r2SCAN+rVV10 run on P43212 SiO2(101) on F-43m SiGe(110) finished: work of separation per unit area = 1.98 J/m², shortest interfacial contact distance = 1.65 Å, interfacial dipole = 1.10 eV
r2SCAN+rVV10 run on melt-quenched amorphous Ge27As22Se51 (remark: a learned potential made the glass) finished: specific heat capacity in the harmonic approximation at 100 K = 0.220 J/g·K, specific heat capacity in the harmonic approximation at 150 K = 0.266 J/g·K, specific heat capacity in the harmonic approximation at 200 K = 0.289 J/g·K, specific heat capacity in the harmonic approximation at 250 K = 0.301 J/g·K, specific heat capacity in the harmonic approximation at 300 K = 0.309 J/g·K, specific heat capacity in the harmonic approximation at 400 K = 0.316 J/g·K
PBEsol run on tantalum niobium molybdenum phosphide (Ta2Nb2MoP5) (space group P-6m2, No. 187), P-6m2 ordered phase, 20% dissimilar pairs finished: enthalpy of formation = -1.00 eV atom⁻¹
r2SCAN+U run on Cs2KMoF6 (space group Fm-3m) finished: lattice vibrational free energy at 50 K = 34 meV per atom, lattice vibrational free energy at 100 K = 29 meV per atom, lattice vibrational free energy at 200 K = 6 meV per atom, lattice vibrational free energy at 298 K = -26 meV per atom, lattice vibrational free energy at 600 K = -168 meV per atom, lattice vibrational free energy at 1000 K = -414 meV per atom
r2SCAN run on niobium palladium silicide (Nb2PdSi2) (space group C2/m, No. 12) finished: C46 = 1.8 GPa
r2SCAN+rVV10 run on BaGe2Br6 (space group C2/m, No. 12) finished: absolute value of the nuclear quadrupole coupling constant of germanium = 29.6 MHz, highest NQR transition frequency for Ge = 4.93 MHz
r2SCAN run on zinc beryllium sulfide (ZnBeS2) (space group P4_12_12, No. 92) finished: energy of the next band above the CBM at the same k-point, relative to the CBM = 0.23 eV, smallest separation ΔE_min to the next band for near-edge hole states = 0.00 eV, mh* along the lightest direction = 0.75 m0, maximum eigenvalue of the hole effective-mass tensor = 1.63 m0, magnitude of the exchange splitting of the valence band edge = 0.00 eV, separation ΔE between the top valence band and the next lower band at the hole band edge = 0.13 eV
r2SCAN run on Co-Ni-Pt compound CoNi9Pt2 (space group P4/mmm, No. 123) finished: C11 = 304 GPa, C12 = 170 GPa, C13 = 181 GPa, C33 = 303 GPa, C44 = 130 GPa, C66 = 111 GPa
HSE06 run on aluminum nitride, complex formed by C replacing N and Hf replacing Al (C_N–Hf_Al) finished: pairing energy for C_N• + Hf_Al• + h⁺ ⇌ (C_N–Hf_Al)••• (isolated defects minus complex) = -0.33 eV, pairing energy for C_N× + Hf_Al• ⇌ (C_N–Hf_Al)• (isolated defects minus complex) = 0.32 eV, pairing energy for C_N′ + Hf_Al• ⇌ (C_N–Hf_Al)× (isolated defects minus complex) = 0.96 eV, pairing energy for C_N′ + Hf_Al× ⇌ (C_N–Hf_Al)′ (isolated defects minus complex) = 0.31 eV
r2SCAN+SOC run on Ta-Co-Au compound TaCoAu2 (space group P4mm, No. 99) finished: Co orbital magnetic moment (spin quantization axis along c) = 0.103 μ_B, local orbital moment on Co for spin quantisation along the a axis = 0.087 μ_B
r2SCAN run on titanium vanadium carbide (Ti2V3C4) (space group C2/m, No. 12), under an applied pressure of 4 GPa finished: lowest optical-branch frequency at the BZ center (negative for an imaginary mode) = 223.8 cm-1
r2SCAN run on Fe-V-Ga compound Fe2VGa (space group Fm-3m, No. 225) (remark: without LO-TO splitting) finished: highest optical phonon frequency at Γ = 271 cm-1
r2SCAN+rVV10 run on RhSe4 (space group P21/c) finished: Vzz at the Rh nucleus = -4.27 ×10²¹ V/m², (Vxx − Vyy)/Vzz at the Rh site = 0.42
r2SCAN run on gallium titanium oxide (Ga2TiO5) (space group P2_1, No. 4) finished: average QTAIM charge of Ga = 2.03 e, average QTAIM charge of Ti = 2.34 e, average QTAIM charge of O = -1.28 e
r2SCAN run on gallium nitride, Vac_Ga-mediated Al_Ga diffusion, triply negative (remark: this method missed its lab check) finished: hopping barrier within the (0 0 1) plane = 2.23 eV
r2SCAN run on Mg-Pd-Pt-Au compound MgPdPtAu (space group Pmmm, No. 47) finished: mean imaginary part of the interband dielectric function from 800 to 2500 nm = 22
r2SCAN+rVV10 run on Mg-Ti-In compound MgTiIn2 (space group P4/mmm, No. 123), (1 1 1) surface plane finished: E_surf = 1.08 J/m²
r2SCAN run on Sc4O4S3 (space group Amm2) (remark: without LO-TO splitting) finished: highest optical phonon frequency at Γ = 600 cm-1
HSE06 run on V2Ru3Ge2 (space group R3m) finished: calculated band gap = 0.80 eV
HSE06 run on copper palladium fluoride (CuPd2F6) (space group P4_2/mnm, No. 136) finished: calculated band gap = 3.11 eV
r2SCAN run on BiAlWO6 (space group P21/c) finished: high-frequency dielectric constant ε∞ (r2SCAN) = 5.04
r2SCAN run on BaGa2SiS6 (space group P1) finished: largest linear electro-optic coefficient = 4.47 pm/V, maximum electro-optic figure of merit n³r = 50.0 pm/V, max. EO figure of merit n³r/εr (εr parallel to the field) = 4.53 pm/V
r2SCAN with HSE06 band edges run on monoclinic strontium metaniobate, H interstitial defect (H_i), at the allowed chemical potentials that minimize its formation energy (remark: further charges may be stable) finished: charge-state +1 formation energy (EF at the VB maximum) = -2.91 eV, charge-state 0 formation energy (EF at the VB maximum) = 1.17 eV, charge-state -1 formation energy (EF at the VB maximum) = 5.76 eV
a learned potential run on amorphous Si79Mg21 oxynitride with 8% N finished: mass density = 2.426 g/cm³, atomic density = 72.861 atoms/nm³, average cation coordination number = 4.119
HSE06 run on barium bismuth vanadium oxide (BaBiVO5) (space group P-1, No. 2) finished: calculated Eg (direct) = 4.32 eV, calculated Eg^SOC = 4.01 eV, calculated direct gap Eg,dir with spin-orbit coupling included = 4.15 eV
r2SCAN run on YAu2Al3 (space group C2/m) finished: enthalpy of formation = -0.69 eV atom⁻¹
r2SCAN+rVV10 run on ordered CaTe0.5S0.5 (space group R-3m, No. 166) finished: E_hull = 52 meV per atom, cohesive energy of the solid = 4.66 eV atom⁻¹, ρ = 3.67 g/cm³, ΔEf with SOC = -2.149 eV atom⁻¹
r2SCAN+rVV10 with HSE06 band edges run on P2_1/c Ag2SiS3(001) on a Pnnm CaBr2(010) substrate finished: valence band step from CaBr2 to Ag2SiS3 = 1.90 eV, conduction band step from CaBr2 to Ag2SiS3 = -1.48 eV
r2SCAN+rVV10 run on CH7N7O4 (space group P-1) finished: electron band mass = 5.40 m0
r2SCAN run on barium copper chromium sulfide (BaCuCrS3) (space group P2_1/m, No. 11) finished: electron band mass = 1.70 m0
r2SCAN run on Ag-In-Ga compound Ag2In4Ga (space group C2/m, No. 12) finished: Vzz at the Ag nucleus = -0.67 ×10²¹ V/m², (Vxx − Vyy)/Vzz at the Ag site = 0.45, Vzz at the Ga nucleus = 1.37 ×10²¹ V/m², (Vxx − Vyy)/Vzz at the Ga site = 0.46, absolute value of the nuclear quadrupole coupling constant of gallium = 5.67 MHz, highest NQR transition frequency for Ga = 2.93 MHz
r2SCAN run on Cu7Se2S2 (space group Cmmm, No. 65) finished: Vzz at the Se nucleus = 4.84 ×10²¹ V/m², (Vxx − Vyy)/Vzz at the Se site = 0.49, Vzz at the S nucleus = 2.79 ×10²¹ V/m², (Vxx − Vyy)/Vzz at the S site = 0.96, absolute value of the nuclear quadrupole coupling constant of sulfur = 4.69 MHz, highest NQR transition frequency for S = 2.68 MHz